formula  functional  total spin moment per formula unit [μB]
layered lithium cobalt dioxide  r2SCAN+U+rVV10  0.00